Simulation summary

Task: estimate the PBEsol+DMFT result for Mn3Co (space group P63/mmc).
Answer: electronic heat capacity coefficient γ 19.756 mJ/(mol K²)

Task: estimate the PBEsol+DMFT result for MgPt2Co (space group C2/m).
Answer: electronic heat capacity coefficient γ 97.28 mJ/(mol K²)